CaPdSeO₆ (P312), hole carriers by r2SCAN + SOC → highest power factor over relaxation time (300 K) 12 ×10¹⁰ W/(m K² s), highest power factor over relaxation time (600 K) 20 ×10¹⁰ W/(m K² s), highest power factor over relaxation time (900 K) 22 ×10¹⁰ W/(m K² s)
MgZnTi₂O₆ (C2/c) by DFT-r2SCAN → bulk modulus 115 GPa